{"formula": "MoLaPO", "sg": "#129", "xc": "r²SCAN", "formation energy [eV/atom]": -2.06}
{"formula": "K5TcO4F2", "sg": "Amm2", "xc": "r²SCAN", "mean atomic volume [Å³ per atom]": 19.5}
{"formula": "GeSiN2O", "sg": "#8", "xc": "PET-MAD-S 1.6 (machine-learned potential)", "mean atomic volume [Å³ per atom]": 12.9}
{"formula": "TiHg2Cd", "sg": "P4/mmm", "xc": "r²SCAN", "C11 [GPa]": 109, "C12 [GPa]": 57.4, "C13 [GPa]": 67.8, "C33 [GPa]": 99.6, "C44 [GPa]": 41.5, "C66 [GPa]": 34.6}
{"formula": "(10-10) 2H-silicon carbide surface", "xc": "r²SCAN", "surface ionization energy [eV]": 5.75, "observed": "SiC (cubic, F-43m): surface ionisation energy = 7 eV (photoemission threshold)"}
{"formula": "cubic Yb3KF10", "xc": "r²SCAN", "F 2p orbital occupancy per atom": 5.6, "fluorine 2p band centre (filled states only, valence band top at zero) [eV]": -2.92}
{"formula": "CaIn2HfO6", "sg": "R3", "xc": "r²SCAN", "rigidity modulus [GPa]": 63.4, "Young's modulus (Y) [GPa]": 168, "Poisson's ratio": 0.32, "density [g/cm^3]": 6.90, "hydrostatic bulk modulus [GPa]": 156, "elastic anisotropy index Aᵁ": 0.19}
{"formula": "Pu2BiTl3Se6", "sg": "#12", "xc": "r2SCAN+rVV10", "energy above the convex hull [meV per atom]": 2, "cohesive energy per atom [eV/atom]": 3.86, "density [g/cm^3]": 8.28, "spin-orbit-corrected formation energy per atom [eV/atom]": -1.021}